We ran r²SCAN on CaYNi2Ge4 in Amm2 and found that its colour CIELAB (L*) is 72, its colour CIELAB (a*) is -1, its colour CIELAB (b*) is 2 and its colour CIELAB (C*) is 3.
We ran r²SCAN on Zr4IrPd in Cmmm and found that its colour CIELAB (L*) is 81, its colour CIELAB (a*) is -1, its colour CIELAB (b*) is 2 and its colour CIELAB (C*) is 2.